DFT results

Calculations on orthorhombic Y₂TiO₅ (space group Pnma) with r2SCAN+rVV10 yield a modulus of elasticity in shear of 72 GPa and a Young's modulus of 187 GPa.

Calculations on the (001) facet of ZrCuZn₅ (space group P4/mmm) with RPBE (remark: on (001), C next to Cu, O to Zn and Zr) yield an E_ads(dissociated CO₂, adjacent fragments, RPBE) of -0.04 eV.

With r2SCAN with independent particles and HSE06's gap, where absorption reaches 1 per μm, we obtain for Ru11TcO47Br (space group P1) (gap: HSE06, wavelength: 589, thickness: 500) a photon energy at α = 1 × 10⁴ cm⁻¹ of 2.98 eV.

Calculations on Pa2CmO6 (space group P-3m1) with DFT-r2SCAN yield an occupation number n_5f per Cm atom of 7.1, a centre of gravity of the filled curium 5f states with respect to the Fermi energy of -3.36 eV, a n(O 2p) per atom summed over filled states of 4.7 and an E_F-referenced center of mass of the occupied O 2p partial DOS of -5.59 eV.

With r2SCAN+U, we obtain for AgFeO₂ (silver ferrite) (space group C2/c) (calculated at 300 K) a lattice heat conductivity of 8.3 W m-1 K-1, a lattice thermal conductivity without isotope scattering of 8.3 W m-1 K-1, a κ_ph with boundary scattering for 100 nm grains of 7.0 W m-1 K-1, a phonon thermal diffusivity of 3.0 mm²/s, a ρc_v of 2.77 MJ/(m³ K) and a heat-capacity-weighted anharmonic linewidth-to-frequency ratio in percent of 3.0.

With DFT-PBEsol, we obtain for SrMnPb (space group P4/nmm) (remark: not the ground state) a net magnetization of 1.4 μB per atom.

With DFT-r2SCAN, we obtain for chalcopyrite-type BeSiP₂ a m_e* of 0.36 mₑ.

Calculations on Zr2Ag2Tl3Sn (space group Fmmm) with DFT-r2SCAN yield a density of states within about 0.2 eV of the Fermi energy of 0.396 states/eV per atom.

With DFT-HSE06, we obtain for Au₃Sn₂Si₃P₆ (space group I4̄3m) a calculated energy band gap of 0.3 eV.

Calculations on RhAg₇ (space group Fm3̄m) with HISS yield a calculated energy band gap of 0.0 eV.

Calculations on Bi₂MgPtO₆ (space group P2₁/c) (calculated at 600 K) with DFT-r2SCAN yield a κ_ph ∥ a of 2.7 W m-1 K-1, a κ_L along b of 1.9 W m-1 K-1 and a κ_L along c of 2.4 W m-1 K-1.

Calculations on La₂Rh₃Ga₅ (space group Ibam) with DFT-r2SCAN yield a real part ε_1 of the complex permittivity for 633 nm light of -1.1 and an imaginary part of the dielectric function at 633 nm of 17.

Calculations on Ru-99 Moessbauer spectrometry of LaRuSbO (space group P4/nmm) with DFT-r2SCAN yield a Ru isomer shift relative to Ru metal of -0.58 mm/s, a Ru quadrupole interaction eQV_zz of 0.31 mm/s, a ruthenium electric field gradient (V_zz) of 3.94 ×10²¹ V/m² and an asymmetry parameter of the electric field gradient at Ru of 0.00.

With DFT-r2SCAN, we obtain for the 193Ir Mössbauer spectrum of Li6Ir2Ga (space group R-3m) an Ir isomer shift relative to Ir metal of 1.26 mm/s.

With PET-OMat-S (machine-learned potential), we obtain for Hf3TaC2N2 (space group P4/mmm) a lowest zone-center optical phonon frequency (negative if imaginary) of 104.4 cm-1.

Calculations on Fr₂PtF₆ (space group Fm3̄m) with DFT-PBEsol yield a calculated smallest direct gap of 2.734 eV.

Calculations on NaSrPt6B2 (space group P6/mmm) with DFT-r2SCAN yield an energy width ΔE of the hyperbolic window of 0.00 eV and an average interband contribution to Im(ε) in the 800–2500 nm range of 30.

Calculations on HgOsO₄ (space group C2/c) with r2SCAN+rVV10 yield a real part ε_1 of the complex permittivity for 633 nm light of 1.9 and an imaginary part of the dielectric function at 633 nm of 0.86.

With DFT (LDA), we obtain for NaScCdF₆ (space group P3) an atomic volume of 10 Å³/atom.

With DFT-r2SCAN, we obtain for Ni2Mn3O8 (space group P43212) an incompressibility of 155 GPa.

With r2SCAN+rVV10, we obtain for I-42d MgGeAs2(110) on P-4m2 InGaP2(112) [zincblende (110)] (remark: not checked against measurements) a VBO (film − the substrate) of 0.02 eV and a CBO (film − the substrate) of -0.14 eV.

Calculations on CrTiSi₃C₅ (space group P3m1) (biaxially strained by -0.5% in the (0001) plane) with DFT-PBEsol yield a lowest zone-center optical phonon frequency (negative if imaginary) of 76.95 cm-1.

Calculations on C₁₈H₃₂Cl₂N₂O₄ (space group P1̄) with DFT-HSE06 yield a calculated energy band gap of 2.6 eV.

Calculations on LaGaOS₂ (space group Pca2₁) with DFT-r2SCAN (remark: signs depend on the cell's orientation) yield an electronic EO coefficient r33^el of 1.04 pm/V, an electronic EO coefficient r42^el of -0.63 pm/V, an electronic EO coefficient r23^el of -0.62 pm/V, an electronic EO coefficient r13^el of -0.25 pm/V and an electronic EO coefficient r51^el of -0.24 pm/V.

With DFT-r2SCAN, we obtain for Ge₂SiO₆ (space group C2/c) (remark: without LO-TO splitting) a highest phonon wavenumber at q = 0 (without LO–TO splitting) of 1060 cm-1.

With DFT-r2SCAN, we obtain for the (110) facet of Rb₂IrO₂F₄ (space group C2/m) (20.7 Å thick film) a ⟨d_NN⟩ of 2.117 angstrom, a geometric slab thickness excluding atomic radii of 18.89 angstrom and a shortest interatomic distance d_min of 1.777 angstrom.

Calculations on CsRbInGaO₄ (space group I4̄) with DFT-r2SCAN yield a ΔH_f of -1.8 eV/atom.

Calculations on Ba₂SbAs (space group Cm) with r2SCAN+rVV10 yield an avg. Bader vol. (Ba) of 29.8 Å³, an avg. Bader vol. (Sb) of 44.9 Å³ and an avg. Bader vol. (As) of 40.9 Å³.

Calculations on a vacancy on the O sublattice in SrTiO₃ (STO) (space group P4mm) (1b site (0.5, 0.5, 0.02), under growth conditions most favorable to the defect) with r2SCAN with HSE06 band edges (remark: further charges may be stable; By its imaginary polar vibration the perfect crystal would distort at 0 K, and these numbers are for the undistorted form) yield a midgap formation energy of -2.96 eV.

Calculations on TlGdMnSe3 (space group Cmcm) with DFT-HSE06 yield a calculated E_g^dir of 2.56 eV and a calculated band gap in the presence of spin-orbit coupling of 2.40 eV.

With r2SCAN+U+rVV10, we obtain for TlCuHgCl5 (space group C2/c) a ΔH_f of -0.8 eV/atom.

Calculations on MgPtZn₁₁ (space group C2/m) with DFT-r2SCAN yield a plasma frequency ω_p of 6.10 eV, a r.m.s. Fermi speed of 8.65 ×10⁵ m/s, a resistivity–mean free path product (ρλ) of 12.3 ×10⁻¹⁶ Ω m², an ω_p,min of 5.69 eV, a plasma frequency along the direction where it is highest of 6.61 eV and a product of resistivity and electron mean free path along the most favourable axis of 10.8 ×10⁻¹⁶ Ω m².